With DFT (r2SCAN), we obtain for PrMoO4Br in P-1 (remark: 4f levels left out) an energy above hull of 9 meV/atom and a density of 4.66 g/cm³.
With r2SCAN+rVV10, we obtain for ClO2Pa in Cmcm a mean Bader basin volume (Pa) of 16.2 Å³, a mean Bader basin volume (O) of 15.1 Å³ and a mean Bader basin volume (Cl) of 31.7 Å³.
Calculations on Br6Cu2Mo in C2/m with r2SCAN+U+rVV10 yield a mean Bader basin volume (Cu) of 13.1 Å³, a mean Bader basin volume (Mo) of 15.2 Å³ and a mean Bader basin volume (Br) of 32.3 Å³.
With DFT (r2SCAN), we obtain for Ag2LaMg3 in P6/mmm an interband ε2 (0.5 eV) of 111, an interband ε2 (0.75 eV) of 66, an interband ε2 (1 eV) of 42, an interband ε2 (1.25 eV) of 30, an interband ε2 (1.5 eV) of 21 and an interband ε2 (2 eV) of 12.
With DFT (r2SCAN), we obtain for Ba2CaB2Se4S2 in P-1 a lowest optical phonon at the zone centre (negative if imaginary) of 43.38 cm⁻¹, a mean electronic relative permittivity of 4.914 and a long-wavelength refractive index (mean over directions) of 2.217.
With r2SCAN+rVV10 shifted to the HSE06 gap, we obtain for CsGdMgTe3 in Cmcm a refractive index at long wavelengths of 2.39, an electronic permittivity of 5.73, a refractive index at 589 nm of 2.62, a birefringence at long wavelengths of 0.124, a birefringence at 589 nm of 0.226 and an onset of direct absorption at 1 per μm of 2.65 eV.
With r2SCAN with HSE06 band edges, we obtain for Sr vacancy in Sr2YSbO6 in P21/c a transition level above valence band (+4/+1) of 0.09 eV, a transition level below conduction band (+4/+1) of 5.68 eV, a transition level above valence band (-1/-2) of 1.48 eV and a transition level below conduction band (-1/-2) of 4.29 eV.
Calculations on Be8CaN6 in R-3 with DFT (r2SCAN) yield a formation energy of -1.02 eV/atom.
With r2SCAN+rVV10, we obtain for Se5SiY5 in C2/m a colour CIELAB (L*) of 55, a colour CIELAB (a*) of 6, a colour CIELAB (b*) of -2 and a colour CIELAB (C*) of 6.
Calculations on Al2FeMn in Pmmm with DFT (r2SCAN) yield a calculated band gap of 0.00 eV.
With BLYP, we obtain for Mn3O8Ta2 in I41/a (remark: in its own antiferromagnetic order) a net magnetic moment of 0.00 μB/atom.
With r2SCAN+rVV10, we obtain for C20H26Cl4F2N8P4 in P-1 a volume of 10.3 Å³/atom.
With r2SCAN+U, we obtain for a (10-14) slab of C2CaNiO6 in R-3 (terminated by O over O and C, from the bulk band edges) a surface ionization energy of 6.58 eV.
Calculations on As4Ir3La2Mn in P-4m2 with SevenNet-0 (machine-learned potential) yield a lowest optical phonon at the zone centre (negative if imaginary) of 26.01 cm⁻¹.
Calculations on CdS2Zn in Cm (calculated at 300 K) with DFT (r2SCAN) yield a lattice thermal conductivity of 9.1 W/(m K), an isotopically pure lattice thermal conductivity of 9.5 W/(m K), a lattice thermal conductivity in 100 nm grains of 4.2 W/(m K), a lattice thermal diffusivity of 5.4 mm²/s, an isochoric heat capacity of 1.70 MJ/(m³ K) and a heat capacity weighted anharmonic linewidth percent of frequency of 1.3.
With r2SCAN+U, we obtain for MnCrAsO6 in P42nm (at 300 K) a frequency below which heat is carried (50%) of 120 cm-1 and a frequency below which heat is carried (90%) of 269 cm-1.